Computed values

r²SCAN predicts that HfCo₄Ga [No. 216] has a reflectance at 450 nm of 54 %, a reflectance at 550 nm of 59 %, a reflectance at 633 nm of 63 % and a reflectance at 650 nm of 62 %.